| compound | symmetry | method | E$_{form}$ [eV per atom] |
|---|---|---|---|
| Rb2KInBr4 | P2/m | HSE06 | -1.63 |